Crystal	Symmetry	Theory	Cell volume per atom [A^3/atom]
Cu8NbTi	P4/m	MACE-MPA-0 (machine-learned potential)	13
TiIn2Sn	Pmma	r2SCAN	23